Calculated properties

- gamma-gallium(II) selenide (space group R3m): PET-MAD-S 1.6+D3(BJ) (machine-learned potential) unit cell volume (hexagonal axes, Z = 6) 292.7 Å³
- Cu$_2$PtNiAl$_4$ (space group P4/mmm): GGA-PBEsol unit-cell volume (Z = 1) 103.4 Å³
- NbRh$_3$Co$_3$Al (space group Amm2): r2SCAN+rVV10 unit cell volume (16 atoms) 203.6 Å³
- Ni$_{20}$Ga$_3$B$_6$ (space group Fm$\bar{3}$m): GGA-PBE volume of the conventional unit cell 1155 Å³, number of formula units Z 4